compound; symmetry; method; remark; result
YZnIn5; P4/mmm; optB88-vdW; -; "unit-cell volume 175.2 Å³; number of formula units Z 1"
wurtzite AlN; -; PET-MAD-S 1.6 (machine-learned potential); -; unit-cell volume (Z = 2) 41.61 Å³
hexagonal close-packed Ru; -; BEEF-vdW; -; unit-cell volume (2 atoms) 27.82 Å³
Fe3Pd2Pt2Ni2; Cm, No. 8; DFT-PBEsol; -; unit-cell volume (18 atoms) 231.5 Å³
Y4Rh3; R-3m, No. 166; DFT (r2SCAN); -; unit-cell volume (hexagonal axes, 21 atoms) 473.1 Å³
TiTaAl4; Amm2, No. 38; DFT-PBEsol; -; "unit-cell volume 187.6 Å³; number of atoms in the cell 12"
Ag2HfIrO5; Cmc2_1, No. 36; DFT (r2SCAN); -; "unit-cell volume 467.6 Å³; number of atoms in the cell 36; volume per atom 12.99 Å³"
MgCo4ZnB4; P2/c; DFT (r2SCAN); -; "unit-cell volume 191.2 Å³; number of formula units Z 2"
Mo2SSe3; P3m1, No. 156; GFN1-xTB (tight binding); doubtful: it relaxed to a cell whose proportions differ from the given one's by over 8%; unit-cell volume (6 atoms) 117.6 Å³
ZrNb2WP4; Pmm2, No. 25; HISS; -; "unit-cell volume (Z = 1) 126.1 Å³; volume per atom 15.76 Å³"
ScC3O6H3; R3m; MACE-MPA-0 (machine-learned potential); -; unit-cell volume (hexagonal axes, Z = 3) 354.9 Å³
LaZn2Ga4; P-4m2, No. 115; DFT-PBEsol; -; "unit-cell volume 136.3 Å³; number of atoms in the cell 7"
Hg2SeTe; P3m1, No. 156; AM05; -; "unit-cell volume 132.4 Å³; number of atoms in the cell 4"
MgBe3Se4; I-42m, No. 121; r²SCAN+rVV10; -; unit-cell volume (16 atoms) 305.6 Å³
CdZnO2; I4_1/amd, No. 141; DFT-PBEsol; -; unit-cell volume (16 atoms) 183.7 Å³
EuSeS; Cm; PET-OMat-S (machine-learned potential); -; unit-cell volume (Z = 4) 317.9 Å³
Heusler Ru2TaGa; Fm-3m; DFT-PBE; -; "unit-cell volume (Z = 4) 237.6 Å³; volume per atom 14.85 Å³"
MgZn3S4; R3c; DFT (r2SCAN); -; unit-cell volume (hexagonal axes, 48 atoms) 841.0 Å³
AuCuSn8; C222, No. 21; MACE-MPA-0 (machine-learned potential); -; unit-cell volume (Z = 2) 508.5 Å³
GaTaO4; I4_1/amd, No. 141; DFT-PBEsol; -; "unit-cell volume (24 atoms) 264.4 Å³; volume per atom 11.02 Å³"
C14 MgCo2; P6_3/mmc, No. 194; DFT (r2SCAN); -; unit-cell volume (Z = 4) 158.3 Å³
RuB; P6_3/mmc, No. 194; DFT (r2SCAN); -; "unit-cell volume 40.52 Å³; number of formula units Z 2; volume per atom 10.13 Å³"
Lu3ScIn4; I4/mmm, No. 139; hybrid DFT (HSE06); -; unit-cell volume (Z = 2) 392.0 Å³
PbMg4S3Se2; Imm2; r²SCAN+rVV10; -; "unit-cell volume 520.8 Å³; number of formula units Z 2"
BaInSbO; Pmn2_1, No. 31; DFT (r2SCAN); -; "unit-cell volume (8 atoms) 228.8 Å³; volume per atom 28.60 Å³"
zinc blende AgI; -; WC; -; "unit-cell volume 268.7 Å³; number of atoms in the cell 8; volume per atom 33.59 Å³"
AcMn2I8; C2/m; r²SCAN+U+rVV10; -; unit-cell volume (Z = 2) 1023 Å³
EuEr2S4; Pnma; DFT (r2SCAN); -; "unit-cell volume 658.6 Å³; number of formula units Z 4; volume per atom 23.52 Å³"
In2GaAl2P5; R3m, No. 160; DFT (r2SCAN); -; unit-cell volume (hexagonal axes, 30 atoms) 674.9 Å³
Nb6GaBi; Pm-3, No. 200; SCAN; -; "unit-cell volume 146.9 Å³; number of atoms in the cell 8"
CuPt-ordered Ga2PAs; R3m; PET-OMAD-S (machine-learned potential); -; "unit-cell volume (hexagonal axes) 256.5 Å³; number of formula units Z 3"
BaIrRh; Imma, No. 74; hybrid DFT (HSE06); -; "unit-cell volume 240.0 Å³; number of formula units Z 4"